1. Ti₄GeBi₂ [#140]: r2SCAN formation energy -0.4 eV/atom